| Compound | Symmetry | Case | Functional | Cleavage energy Ecl [J/m2] |
|---|---|---|---|---|
| BrHfN | Pmmn | 2D sheet, N = 2 layers | PBE+D3(BJ) | 0.26 |
| Sb2Se3 | Pnma | 2D sheet, 1 layer thick | PET-OMAD-S+D3(BJ) (machine-learned potential) | 0.90 |